Computed values

Compound & Symmetry & Functional & Result \\
\hline
monoclinic In2Ga2AsSb2P & Pm & PET-OMat-S (machine-learned potential) & G_VRH 26.31 GPa; VRH Young's modulus 66.65 GPa; frequency of the highest optical mode at Γ in the computed cell 289.6 1/cm; formation energy referenced to the Pm phases of In2Ga2AsSb3 and In2Ga2AsP3 32.03 meV atom⁻¹; VRH Poisson's ratio 0.266; empirical Vickers hardness estimate 3.973 GPa \\
tetragonal Nb2CrCo & P4/mmm & PET-OMat-S (machine-learned potential) & G_VRH 57.07 GPa; VRH Young's modulus 155.5 GPa; second-order elastic constant C11 283.2 GPa; second-order elastic constant C12 142.8 GPa; second-order elastic constant C13 138.4 GPa; second-order elastic constant C33 290.0 GPa \\
cubic W4NiGaS8 & F-43m & GFN1-xTB (tight binding) & G_VRH 29.76 GPa; VRH Young's modulus 82.19 GPa; second-order elastic constant C11 147.1 GPa; second-order elastic constant C12 98.68 GPa; second-order elastic constant C44 34.17 GPa; VRH Poisson's ratio 0.381 \\
rhombohedral YWN3 & R3c & DFT (PBEsol) & G_VRH 51.35 GPa; VRH Young's modulus 141.9 GPa; second-order elastic constant C11 392.9 GPa; second-order elastic constant C12 200.1 GPa; second-order elastic constant C13 121.2 GPa \\
YLuC3N6 & R3 & MACE-MPA-0 (machine-learned potential) & G_VRH 26.42 GPa; VRH Young's modulus 72.22 GPa; second-order elastic constant C11 97.23 GPa; second-order elastic constant C12 59.60 GPa; second-order elastic constant C13 84.92 GPa; second-order elastic constant C33 270.6 GPa \\
monoclinic CuAlSeS & Cc & SevenNet-0 (machine-learned potential) & G_VRH 25.64 GPa; VRH Young's modulus 68.37 GPa; frequency of the highest optical mode at Γ in the computed cell 388.1 1/cm; formation energy referenced to the I-42d phases of CuAlSe2 and CuAlS2 6.829 meV atom⁻¹; VRH Poisson's ratio 0.333; vL (polycrystal) 4.995 km s⁻¹ \\
monoclinic Cs2ThSnS4 & P2/m & DFT (PBEsol) & G_VRH 21.21 GPa; VRH Young's modulus 54.08 GPa; VRH Poisson's ratio 0.275; vL (polycrystal) 3.669 km s⁻¹; polycrystalline transverse sound velocity 2.045 km s⁻¹ \\
tetragonal Rb2NaAuH6 & I4/mmm & r2SCAN meta-GGA & G_VRH 10.11 GPa; VRH Young's modulus 24.52 GPa; second-order elastic constant C11 31.35 GPa; second-order elastic constant C12 11.89 GPa; second-order elastic constant C13 6.59 GPa \\
delafossite silver aluminum oxide & R-3m & DFT (PBEsol) & G_VRH 65.29 GPa; VRH Young's modulus 173.8 GPa; second-order elastic constant C11 303.8 GPa; second-order elastic constant C12 85.94 GPa; second-order elastic constant C13 73.53 GPa \\
tetragonal Ti4PtAg & P4/mmm & MACE-MPA-0 (machine-learned potential) & G_VRH 51.93 GPa; VRH Young's modulus 138.6 GPa; second-order elastic constant C11 194.1 GPa; second-order elastic constant C12 106.7 GPa; second-order elastic constant C13 125.7 GPa; second-order elastic constant C33 155.5 GPa \\
orthorhombic Mo5RuRhAl & Pmm2 & DFT (PBEsol) & G_VRH 123.5 GPa; VRH Young's modulus 321.1 GPa; VRH Poisson's ratio 0.300; vL (polycrystal) 6.563 km s⁻¹; polycrystalline transverse sound velocity 3.507 km s⁻¹; Debye temperature from elastic constants 476.2 K \\
BaCaPt & P4/nmm & r2SCAN meta-GGA & G_VRH 11.78 GPa; VRH Young's modulus 31.90 GPa; second-order elastic constant C11 55.39 GPa; second-order elastic constant C12 20.39 GPa; second-order elastic constant C13 31.98 GPa; second-order elastic constant C33 48.84 GPa \\
orthorhombic WRu2Co & Pmm2 & SevenNet-l3i5 (machine-learned potential) & G_VRH 88.52 GPa; VRH Young's modulus 240.8 GPa; VRH Poisson's ratio 0.360; vL (polycrystal) 5.477 km s⁻¹; polycrystalline transverse sound velocity 2.562 km s⁻¹; Debye temperature from elastic constants 358.9 K \\
orthorhombic NaLi2Ba3SbBi2 & Amm2 & MACE-MPA-0 (machine-learned potential) & G_VRH 15.00 GPa; VRH Young's modulus 37.08 GPa; frequency of the highest optical mode at Γ in the computed cell 237.1 1/cm; formation energy referenced to the P-62m phases of Na3Ba3SbBi2 and Li3Ba3SbBi2 -1.663 meV atom⁻¹; VRH Poisson's ratio 0.236; vL (polycrystal) 2.873 km s⁻¹ \\
tetragonal CoRu2Fe & P4/mmm & PET-OMat-S (machine-learned potential) & G_VRH 140.9 GPa; VRH Young's modulus 339.8 GPa; second-order elastic constant C11 389.5 GPa; second-order elastic constant C12 41.51 GPa; second-order elastic constant C13 138.9 GPa; second-order elastic constant C33 313.9 GPa \\
Ba3CaO4 & Pm-3m & DFT-LDA & G_VRH 47.06 GPa; VRH Young's modulus 120.4 GPa; second-order elastic constant C11 170.8 GPa; second-order elastic constant C12 50.79 GPa; second-order elastic constant C44 39.98 GPa; VRH Poisson's ratio 0.279 \\